Pb3ZrTiRuO9 (Amm2), +2.4% biaxial strain in the (100) plane by PBEsol+DMFT -> electronic heat capacity coefficient γ 60.00 mJ/(mol K²)
monoclinic strontium calcium cobalt silicide Sr2CaCo3Si6 (C2/m) by PBEsol+DMFT -> electronic heat capacity coefficient γ 29.60 mJ/(mol K²)
tetragonal Co2BaSbAs (I4mm) by PBEsol+DMFT -> electronic heat capacity coefficient γ 17.385 mJ/(mol K²)
monoclinic manganese ruthenium phosphide MnRuP4 (P2/m) by PBEsol+DMFT -> electronic heat capacity coefficient γ 25.398 mJ/(mol K²)
hexagonal Ni-In-Sn compound Ni2InSn (P6_3/mmc) by PBEsol+DMFT -> electronic heat capacity coefficient γ 3.852 mJ/(mol K²)
monoclinic nickel vanadium oxide NiVO4 (P2/c), -0.75% uniaxial deformation along [010] by PBEsol+DMFT -> electronic heat capacity coefficient γ 30.900 mJ/(mol K²)
orthorhombic nickel tin selenide Ni3SnSe4 (Amm2) by PBEsol+DMFT -> electronic heat capacity coefficient γ 34.216 mJ/(mol K²)
monoclinic magnesium chromium nitride Mg2CrN3 (C2/c) by PBEsol+DMFT -> electronic heat capacity coefficient γ 50.520 mJ/(mol K²)
rhombohedral Ba-Rh-Zn compound BaRh2Zn (R-3m) by PBEsol+DMFT -> electronic heat capacity coefficient γ 6.544 mJ/(mol K²)
cubic perovskite NbSrO3 (Pm-3m) by PBEsol+DMFT -> electronic heat capacity coefficient γ 4.185 mJ/(mol K²)
cubic Pt-Ru compound PtRu3 (Pm-3m), at the lattice parameters of PtCu3 by PBEsol+DMFT -> electronic heat capacity coefficient γ 10.496 mJ/(mol K²)
B20 CoSi (P213) by PBEsol+DMFT -> electronic heat capacity coefficient γ 0.976 mJ/(mol K²) [expt.: Sommerfeld coefficient 1.3 mJ/(mol K²)]
3R-NbSe2 (R3m), -0.5% biaxial strain in the (0001) plane by PBEsol+DMFT -> electronic heat capacity coefficient γ 7.809 mJ/(mol K²) [expt.: unstrained NbSe2 (P63/mmc): Sommerfeld coefficient 20.49 mJ/(mol K²)]
trigonal VTi3S3Se5 (P3m1), +3% uniaxial deformation along [1-100] by PBEsol+DMFT -> electronic heat capacity coefficient γ 17.50 mJ/(mol K²)
rhombohedral NbS2 (niobium disulfide) (R-3m), +1.5% uniaxial deformation along [1-100] by PBEsol+DMFT -> electronic heat capacity coefficient γ 5.274 mJ/(mol K²) [expt.: unstrained NbS2 (phase not stated): Sommerfeld coefficient 10.71 mJ/(mol K²)]
trigonal vanadium tin tantalum sulfide VSnTaS6 (P3m1) by PBEsol+DMFT -> electronic heat capacity coefficient γ 26.001 mJ/(mol K²)
hexagonal InTi4N2S (P-6m2) by PBEsol+DMFT -> electronic heat capacity coefficient γ 11.560 mJ/(mol K²)
tetragonal vanadium telluride V5Te4 (I4/m), P = 3 GPa by PBEsol+DMFT -> electronic heat capacity coefficient γ 67.347 mJ/(mol K²)
ZrTiTa2Co2 (Cmmm), 1 + 1 superlattice by PBEsol+DMFT (remark: doubtful: the k-mesh, or the interpolation on it, may be too coarse) -> electronic heat capacity coefficient γ 14.118 mJ/(mol K²)
orthorhombic Ru-Pt-Cu-Al compound RuPtCuAl3 (Amm2) by PBEsol+DMFT -> electronic heat capacity coefficient γ 8.184 mJ/(mol K²)
monoclinic zirconium titanium vanadium sulfide ZrTiVS6 (Cm), at the lattice parameters of ZrTiSnS6 by PBEsol+DMFT -> electronic heat capacity coefficient γ 54.216 mJ/(mol K²)
trigonal Mg-Ni-Ag compound MgNi3Ag2 (P-3m1) by PBEsol+DMFT -> electronic heat capacity coefficient γ 9.192 mJ/(mol K²)
tetragonal yttrium iron gallium carbide YFe2Ga2C (P4/mmm) by PBEsol+DMFT -> electronic heat capacity coefficient γ 18.318 mJ/(mol K²)
RuIr5 (P4/mmm), (110) surface, 5.7 Å film by PBEsol+DMFT -> electronic heat capacity coefficient γ 16.944 mJ/(mol K²)
Pt3Ni5 (P4/mmm), (110) surface, 3.8 Å film by PBEsol+DMFT -> electronic heat capacity coefficient γ 142.56 mJ/(mol K²)
HfFe4Ge2 (P42/mnm) by PBEsol+DMFT -> electronic heat capacity coefficient γ 100.24 mJ/(mol K²)
orthorhombic Zr-Rh-Ga compound ZrRhGa (Amm2) by PBEsol+DMFT -> electronic heat capacity coefficient γ 5.190 mJ/(mol K²)
tetragonal scandium cobalt germanide Sc4Co3Ge (P4/mmm) by PBEsol+DMFT -> electronic heat capacity coefficient γ 20.472 mJ/(mol K²)
cubic tantalum manganese germanide TaMn2Ge (Fm-3m) by PBEsol+DMFT -> electronic heat capacity coefficient γ 20.056 mJ/(mol K²)
TiCuAl2 (P4/mmm) by PBEsol+DMFT -> electronic heat capacity coefficient γ 6.736 mJ/(mol K²)
LuRu2B2 (I4/mmm) by PBEsol+DMFT -> electronic heat capacity coefficient γ 7.575 mJ/(mol K²)
rhombohedral Sc-Fe compound Sc2Fe17 (R-3m) by PBEsol+DMFT -> electronic heat capacity coefficient γ 273.8 mJ/(mol K²)